First-principles data

In2Se3-tet/HfNI bilayer by r2SCAN+rVV10 with HSE06 band edges => electron barrier from the lower sheet into the upper -0.112 eV
PtSSe/GaS bilayer by r2SCAN+rVV10 with HSE06 band edges => electron barrier from the lower sheet into the upper -0.345 eV
GaS/SnSb2Te4 bilayer by r2SCAN+rVV10 with HSE06 band edges => electron barrier from the lower sheet into the upper 0.920 eV
W0.25Mo0.75Se2/WSe2 bilayer by r2SCAN+rVV10 with HSE06 band edges => electron barrier from the lower sheet into the upper -0.216 eV